Calculated properties

r²SCAN run on SnGe5 (P-4m2), Al substituting for Ge (site 3 of 6), 1 in 20 finished: lattice constant a = 4.118 angstrom, cell parameter along the c axis = 17.57 angstrom, mean dopant–neighbour distance over the 4 closest atoms = 2.484 angstrom, relative change in mean atomic volume = 0.254 %
HSE run on RbPbBr₃ (rubidium lead bromide) (Pnma, no. 62) finished: theoretical band-gap energy = 3.60 eV
r²SCAN run on amorphous HfO₂ with a crystalline Ti₃HfN₄ metal gate, interfacial oxygen 7 nm⁻² (remark: a learned potential made the glass) finished: electrode work function (WF) after interface cleavage = 5.957 eV
r²SCAN run on PbMgHgF₆ (lead magnesium mercury fluoride) (P3̄1c, no. 163) finished: ab-plane hole mass = 1.6 mₑ, hole effective mass along [001] = 1.5 mₑ
r²SCAN run on Pd-Ga-Al compound Pd₄GaAl₃ (R3, no. 146) finished: single-crystal elastic constant C15 = 0.1 GPa
r2SCAN+rVV10 run on SrUHfS₆ (strontium uranium hafnium sulfide) (P3̄1c, no. 163) finished: ΔEf = -1.71 eV per atom
HSE run on C₃H₄AgN₃ (Pna2₁, no. 33) finished: ε∞ = 3.02, refractive index (RI) = 1.74, birefringence = 0.194, electronic zero-frequency reflectivity R(0) = 0.072, high-frequency polarizability α∞ = 10.3 Å³ per formula unit
r²SCAN run on Y-Pt-Zn compound Y₄Pt₃Zn (Pmm2, no. 25) finished: rigidity modulus = 30.9 GPa, Young's modulus (Y) = 83.8 GPa, transverse contraction ratio = 0.35, theoretical density = 9.32 g/cm3, K = 95.6 GPa, universal anisotropy index (5G_V/GR + KV/KR − 6) = 0.42